1. LaRhGe (space group P63/mmc): r²SCAN unit cell volume 134.5 Å³, number of formula units Z 2
2. Co3In2P4 (space group P2_1/m): r²SCAN+rVV10 unit cell volume (Z = 8) 1122 Å³, volume per atom 15.58 Å³
3. RuP2O7 (space group P2_1): r²SCAN cell volume (20 atoms) 255.2 Å³
4. Cd6PdO8 (space group Fm-3m): r²SCAN unit cell volume 808.2 Å³, number of atoms in the cell 60, volume per atom 13.47 Å³
5. CaMn3Ga4O12 (space group Im-3): r²SCAN+U unit cell volume 399.2 Å³, number of formula units Z 2
6. SrRh2Si (space group P6_3/mmc): r²SCAN unit cell volume (24 atoms) 426.7 Å³
7. Fr2Rb6TeSe3 (space group Fmm2): HSE06 unit cell volume 2320 Å³, number of formula units Z 4
8. KGe3Si2 (space group C2/m): r²SCAN unit cell volume (24 atoms) 523.9 Å³, volume per atom 21.83 Å³
9. PbZnTeO6 (space group P312): r²SCAN+rVV10 unit cell volume (Z = 1) 106.4 Å³, volume per atom 11.82 Å³
10. Ti6IrBi (space group Pm-3): HISS cell volume 133.4 Å³, number of formula units Z 1
11. CuHg2InS4 (space group I-4): r²SCAN+rVV10 volume of the conventional unit cell (Z = 2) 370.6 Å³
12. AgAuGa4 (space group P4/mmm): r²SCAN volume of the unit cell (6 atoms) 114.7 Å³
13. BaGaInS4 (space group P4/nbm): SevenNet-0 (machine-learned potential) volume of the conventional unit cell (Z = 2) 385.5 Å³
14. Ba2AuSb (space group Fm-3m): vdW-DF3-opt1 unit cell volume (Z = 4) 539.2 Å³
15. orthorhombic lanthanum yttriate (space group Pnma): SevenNet-0+D3(BJ) (machine-learned potential) cell volume 305.4 Å³, number of formula units Z 4
16. Pd9Al2Cd (space group P-3m1): SevenNet-0 (machine-learned potential) volume of the unit cell (12 atoms) 186.5 Å³